Calculated properties

Formula & Theory & Average electronic dielectric constant \\
\hline
CuIn5S8 thiospinel & r²SCAN & 7.49 \\